Computed values

| formula | space group | theory | result |
|---|---|---|---|
| LiC5 | #12 | a learned potential, harmonic, at constant volume, without any electrons' part, on a structure that the potential relaxed and DFT didn't | harmonic phonon heat capacity at 298 K calculated with a machine-learned potential 66.6 J/(mol K) |
| Sr2Rh3Sn4 | Fmmm | r²SCAN | energy above hull (E_hull) 116 meV per atom; crystal binding energy relative to isolated atoms 4.23 eV/atom; density of states at the Fermi level 0.45 per eV per atom; band-structure Sommerfeld coefficient γ_band 9.54 mJ/(mol K²); density ρ 7.61 g/cc; SOC-corrected formation energy -0.564 eV/atom |
| TaPt7 | #12 | r²SCAN | energy above hull (E_hull) 36 meV per atom; crystal binding energy relative to isolated atoms 6.41 eV/atom; density of states at the Fermi level 0.67 per eV per atom; band-structure Sommerfeld coefficient γ_band 12.72 mJ/(mol K²); density ρ 20.77 g/cc; SOC-corrected formation energy -0.420 eV/atom |
| Ca2PdAu | #225 | r²SCAN | frequency of the lowest Γ-point optical mode (negative values denote imaginary frequencies) 54.83 cm⁻¹; average linear CTE at room temperature 20.09 ppm/°C; mode-averaged Grüneisen parameter at room temperature 1.941; heat capacity at room temperature under constant pressure 101.36 J/(mol K); standard entropy at 298.15 K 181.60 J/(mol K) |
| Ba3PdZn3 | #12 | r²SCAN | energy above hull (E_hull) 38 meV per atom; crystal binding energy relative to isolated atoms 2.41 eV/atom; density of states at the Fermi level 0.62 per eV per atom; band-structure Sommerfeld coefficient γ_band 10.29 mJ/(mol K²); density ρ 5.50 g/cc |
| Ni7PtSi8 | #2 | r²SCAN | constant-volume heat capacity at 50 K 50 J/(mol K); constant-volume heat capacity at 100 K 165 J/(mol K); constant-volume heat capacity at 200 K 301 J/(mol K); constant-volume heat capacity at 298 K 349 J/(mol K); constant-volume heat capacity at 600 K 386 J/(mol K); constant-volume heat capacity at 1000 K 394 J/(mol K) |
| ScPtCuZn | F-43m | r²SCAN | energy above hull (E_hull) 101 meV per atom; crystal binding energy relative to isolated atoms 4.43 eV/atom; density of states at the Fermi level 0.46 per eV per atom; band-structure Sommerfeld coefficient γ_band 4.36 mJ/(mol K²); density ρ 10.03 g/cc; SOC-corrected formation energy -0.646 eV/atom |
| NiPd2Cu | #166 | r²SCAN | energy above hull (E_hull) 59 meV per atom; crystal binding energy relative to isolated atoms 4.20 eV/atom; density of states at the Fermi level 0.73 per eV per atom; band-structure Sommerfeld coefficient γ_band 6.88 mJ/(mol K²); density ρ 10.48 g/cc |